Calculated properties

Formula & Space group & Functional & Bulk modulus [GPa] \\
\hline
LaSrON & R3m & r2SCAN meta-GGA & 104 \\